- monoclinic Fe4H3O8 (Pm): r²SCAN+U density 4.29 g/cm³, energy above competing phases 59 meV/atom, states at Fermi level 0.13 per eV per atom
- monoclinic nitrate of soda (NaNO3) (Cc): PBEsol density 2.19 g/cm³; vs expt.: NaNO3 (R-3c): density = 2.26 g/cm³ (293 to 298 K)
- rhombohedral ILuPt (R-3m): r²SCAN+D3 density 9.86 g/cm³, energy above competing phases 209 meV/atom
- tetragonal AgReZr2 (P4/mmm): r²SCAN density 10.33 g/cm³, cohesive energy 5.66 eV/atom, states at Fermi level 0.98 per eV per atom
- Cr2VF6 (P21/c): r²SCAN density 3.94 g/cm³, energy above competing phases 62 meV/atom, cohesive energy 4.67 eV/atom
- orthorhombic zirconium(IV) oxide (ZrO2) (Pca21): r²SCAN density 5.99 g/cm³, energy above competing phases 17 meV/atom, cohesive energy 7.52 eV/atom; vs expt.: ZrO2 (monoclinic, P21/c): density = 5.7 g/cm³, cohesive energy = 7.562 eV per atom (0 K)
- tetragonal BaGeMn (P4/nmm): r²SCAN+rVV10 density 5.59 g/cm³, cohesive energy 3.80 eV/atom, states at Fermi level 0.119 per eV per atom
- LaPtCu (P63/mmc): PBEsol density 10.60 g/cm³, states at Fermi level 0.60 per eV per atom